DFT results

tetragonal LaCo2As2 [#139], double counting: fixed, kelvin: 600
functional: r2SCAN+DMFT at 600 K with a fixed double counting, paramagnetic
DMFT gap in the paramagnetic phase: 0.0 eV

CrIn4 [Im-3m], u: 6.2, j: 0.76, double counting: fixed, bands: pbesol, kelvin: 600
functional: PBEsol+DMFT at 600 K with U = 6.2 eV, J = 0.76 eV and a fixed double counting, paramagnetic
DMFT gap in the paramagnetic phase: 0.0 eV
max. long-lived local moment mz (DMFT, PM phase): 2.54 μB
largest equal-time local moment along one axis in DMFT: 3.135 μB

hexagonal NbCoB [#189], double counting: fixed, kelvin: 600
functional: r2SCAN+DMFT at 600 K with a fixed double counting, paramagnetic
DMFT gap in the paramagnetic phase: 0.0 eV

ZrTa2C3 [Immm]
functional: PBEsol+DMFT at 600 K with a fixed double counting, paramagnetic
DMFT gap in the paramagnetic phase: 0.0 eV
effective mass enhancement from dynamical mean-field theory: 1.03
Sommerfeld coefficient γ per formula unit from DMFT: 4.2 mJ/(mol K²)
DMFT local moment μ_loc (instantaneous): 1.615 μB
long-time μ_loc (DMFT): 0.03 μB

W2Co3Si Laves phase, double counting: fixed, bands: pbesol, kelvin: 600
functional: PBEsol+DMFT at 600 K with a fixed double counting, paramagnetic
DMFT gap in the paramagnetic phase: 0.0 eV
effective mass enhancement from dynamical mean-field theory: 1.24
Sommerfeld coefficient γ per formula unit from DMFT: 24.7 mJ/(mol K²)
max. long-lived local moment mz (DMFT, PM phase): 0.17 μB
largest equal-time local moment along one axis in DMFT: 1.44 μB

VPd5 [Cmmm], double counting: fixed, bands: pbesol, kelvin: 600
functional: PBEsol+DMFT at 600 K with a fixed double counting, paramagnetic
DMFT gap in the paramagnetic phase: 0.0 eV
effective mass enhancement from dynamical mean-field theory: 1.60
Sommerfeld coefficient γ per formula unit from DMFT: 30.0 mJ/(mol K²)
max. long-lived local moment mz (DMFT, PM phase): 1.04 μB
largest equal-time local moment along one axis in DMFT: 2.13 μB

La4Mo6O19 [I23], double counting: following, bands: r2scan, kelvin: 600
functional: r2SCAN+DMFT at 600 K, paramagnetic
DMFT gap in the paramagnetic phase: 0.0 eV
max. long-lived local moment mz (DMFT, PM phase): 0.34 μB
largest equal-time local moment along one axis in DMFT: 1.58 μB

hexagonal Nb2Fe3Co [#194], double counting: fixed, kelvin: 600
functional: r2SCAN+DMFT at 600 K with a fixed double counting, paramagnetic
DMFT gap in the paramagnetic phase: 0.0 eV

TaNbMn4Sn2 [P4/mmm], double counting: fixed, bands: r2scan, kelvin: 600
functional: r2SCAN+DMFT at 600 K with a fixed double counting, paramagnetic
DMFT gap in the paramagnetic phase: 0.0 eV
max. long-lived local moment mz (DMFT, PM phase): 0.80 μB
largest equal-time local moment along one axis in DMFT: 2.11 μB

ScMo3Mn2Ru6Ga4 [R-3m], double counting: fixed, bands: pbesol, kelvin: 600
functional: PBEsol+DMFT at 600 K with a fixed double counting, paramagnetic
DMFT gap in the paramagnetic phase: 0.0 eV
effective mass enhancement from dynamical mean-field theory: 2.10
Sommerfeld coefficient γ per formula unit from DMFT: 56.8 mJ/(mol K²)
max. long-lived local moment mz (DMFT, PM phase): 1.35 μB
largest equal-time local moment along one axis in DMFT: 2.38 μB

orthorhombic Ti4CrMnInSb [#25], double counting: fixed, bands: pbesol, kelvin: 600
functional: PBEsol+DMFT at 600 K with a fixed double counting, paramagnetic
DMFT gap in the paramagnetic phase: 0.0 eV
effective mass enhancement from dynamical mean-field theory: 1.89
Sommerfeld coefficient γ per formula unit from DMFT: 47.0 mJ/(mol K²)
long-time μ_loc (DMFT): 1.71 μB
DMFT local moment μ_loc (instantaneous): 2.77 μB

hexagonal Co3Ni4B3 [#186], double counting: fixed, bands: r2scan, kelvin: 600
functional: r2SCAN+DMFT at 600 K with a fixed double counting, paramagnetic
DMFT gap in the paramagnetic phase: 0.0 eV
max. long-lived local moment mz (DMFT, PM phase): 0.44 μB
largest equal-time local moment along one axis in DMFT: 1.47 μB

monoclinic Fe3CoGa [#8], u: 4.0, double counting: fixed, bands: r2scan, kelvin: 600
functional: r2SCAN+DMFT at 600 K with U = 4 eV and a fixed double counting, paramagnetic
DMFT gap in the paramagnetic phase: 0.0 eV
max. long-lived local moment mz (DMFT, PM phase): 2.17 μB
largest equal-time local moment along one axis in DMFT: 2.54 μB

Ni2Pd3 [P4/mmm]
functional: r2SCAN+DMFT at 600 K with a fixed double counting, paramagnetic
DMFT gap in the paramagnetic phase: 0.0 eV
largest equal-time local moment along one axis in DMFT: 1.06 μB
max. long-lived local moment mz (DMFT, PM phase): 0.63 μB

Zr2FeCo3 [R-3m]
functional: PBEsol+DMFT at 600 K with a fixed double counting, paramagnetic
DMFT gap in the paramagnetic phase: 0.0 eV
effective mass enhancement from dynamical mean-field theory: 1.99
Sommerfeld coefficient γ per formula unit from DMFT: 46.4 mJ/(mol K²)
largest equal-time local moment along one axis in DMFT: 2.12 μB
max. long-lived local moment mz (DMFT, PM phase): 1.30 μB

MnFeAl10 [P312], double counting: fixed, bands: pbesol, kelvin: 600
functional: PBEsol+DMFT at 600 K with a fixed double counting, paramagnetic
DMFT gap in the paramagnetic phase: 0.0 eV
effective mass enhancement from dynamical mean-field theory: 1.73
Sommerfeld coefficient γ per formula unit from DMFT: 32.8 mJ/(mol K²)
long-time μ_loc (DMFT): 1.23 μB
DMFT local moment μ_loc (instantaneous): 2.35 μB

cubic Sr8ScHfV6O24 [#221], double counting: fixed, bands: r2scan, kelvin: 600
functional: r2SCAN+DMFT at 600 K with a fixed double counting, paramagnetic
DMFT gap in the paramagnetic phase: 0.0 eV
max. long-lived local moment mz (DMFT, PM phase): 0.66 μB
largest equal-time local moment along one axis in DMFT: 1.57 μB